We ran r2SCAN+rVV10 on Bi6SiTe10 (#166) and found that its conduction-band density-of-states effective mass is 0.65 mₑ, its CB effective density of states at 300 K is 1.3e+19 per cm³, its energy separation between the two lowest conduction bands is 0.00 eV, its mh is 0.59 mₑ, its mdh* is 0.64 mₑ and its effective valence band density of states (300 K) is 1.3e+19 per cm³.
We ran r2SCAN+rVV10 on NpCuTl2Cl8 (#10) and found that its conduction-band density-of-states effective mass is 2.6 mₑ, its CB effective density of states at 300 K is 1.1e+20 per cm³, its splitting between the lowest CB and the next like-spin CB is 0.89 eV, its mh is 3.1 mₑ, its mdh* is 5.2 mₑ and its effective valence band density of states (300 K) is 3e+20 per cm³.